Simulation summary

1. K$_{2}$NiF$_{6}$ (#225): CHGNet 0.3.0 (machine-learned potential) volume of the conventional unit cell (Z = 4) 553.3 Å³